Sr2Ag2Al [Immm, no. 71] was studied in HSE12s, where its lowest q = 0 optical phonon frequency ν_opt (minus sign if imaginary) equals 74.42 cm-1.
Pt3SSe2Te3 [P3m1, no. 156] was studied in HSE06+D3(BJ), where its lowest q = 0 optical phonon frequency ν_opt (minus sign if imaginary) equals 43.12 cm-1.
Within r²SCAN+D3(BJ), TeAt [P-1, no. 2] is found to have a lowest q = 0 optical phonon frequency ν_opt (minus sign if imaginary) of -33.21 cm-1.
NbPd2Pt [P4/mmm, no. 123] was studied in PBEsol, where its lowest q = 0 optical phonon frequency ν_opt (minus sign if imaginary) equals 124.0 cm-1.
BaPdSbO6 [P312, no. 149] was studied in r2SCAN, where its lowest q = 0 optical phonon frequency ν_opt (minus sign if imaginary) equals 89.79 cm-1.
β-cristobalite SiO2 [I-42d, no. 122] (under biaxial strain of +1.5% in the (110) plane) was studied in HSE06, where its lowest q = 0 optical phonon frequency ν_opt (minus sign if imaginary) equals 110.3 cm-1.
Within r2SCAN, FePt3B2 [Fmm2] (on the lattice of FeNi3B2) is found to have a lowest q = 0 optical phonon frequency ν_opt (minus sign if imaginary) of -105.3 cm-1.
Be2Mg3Se5 [R3m] was studied in HSE06, where its lowest q = 0 optical phonon frequency ν_opt (minus sign if imaginary) equals 33.64 cm-1.
KLaS2 [R-3m, no. 166] (+3% [1-100] uniaxial strain) was studied in PBEsol, where its lowest q = 0 optical phonon frequency ν_opt (minus sign if imaginary) equals 90.71 cm-1, its mean electronic dielectric constant ε∞ equals 4.843 and its isotropically averaged refractive index n(λ → ∞) equals 2.201.
Within HSE06, NiPtF6 [R-3, no. 148] (under biaxial strain of +0.75% in the (10-10) plane) is found to have a lowest q = 0 optical phonon frequency ν_opt (minus sign if imaginary) of 130.7 cm-1.
AlInGa2Sb3As [Cm, no. 8] was studied in PBEsol, where its lowest q = 0 optical phonon frequency ν_opt (minus sign if imaginary) equals 49.85 cm-1.
Within r2SCAN, CdSiP2 [I-42d] (+1.5% uniaxial strain along [100], other dimensions held) is found to have a lowest q = 0 optical phonon frequency ν_opt (minus sign if imaginary) of 70.21 cm-1.